First-principles data

At the r2SCAN level, the (011̄1) surface plane of U₂N₂Se [P3̄m1, No. 164] (top layer N, then U) shows a local magnetic moment of the topmost U atoms of 1.53 μB.